Calculated properties

formula; space group; system; theory; result
Ga3GeCN3; Pm; at 3 GPa; DFT-r2SCAN; "a-axis lattice constant 5.190 Å; cell length b 3.179 Å; length of lattice vector c 5.503 Å; density 6.142 g cm⁻³; average nearest-neighbour interatomic distance 1.923 Å; shortest bond length from N to its first coordination sphere 1.895 Å"
MnCoZrSi₂; I4̄m2, #119; -; DFT-PBEsol; "a-axis lattice constant 3.732 Å; length of lattice vector c 9.765 Å; density 6.380 g cm⁻³; average nearest-neighbour interatomic distance 2.384 Å"